Computed values

Within r²SCAN, hexagonal Au3CaPd2 (No. 191) is found to have an interband ε_2 at 3 eV of 11 and an interband ε_2 at 5 eV of 4.2.
A (2 1 1) slab of cubic Mn2O7Y2 (No. 227) (terminated by half a layer of YMn, with 2 O beneath, from the bulk band edges) was studied in HSE, where its CBM depth below vacuum equals 4.17 eV.
Within r²SCAN+rVV10, monoclinic Se3V2 (No. 12) is found to have an electron effective mass along b of 1.0 mₑ, an out-of-plane (⊥ ab) electron effective mass m* of 1.9 mₑ and an electron effective mass along a of 25 mₑ.
monoclinic cesium bisulfate was studied in r²SCAN, where its effective mass of electrons at an angle of 20° to [101] equals 0.49 mₑ, its electron effective mass along b equals 0.50 mₑ and its effective mass of electrons in the [10−1] direction equals 0.52 mₑ.